Simulation summary

trigonal RhPI2 (space group P3m1)
functional: r²SCAN+D3(BJ)
unit-cell volume: 103.3 Å³
number of formula units Z: 1
volume per atom: 25.82 Å³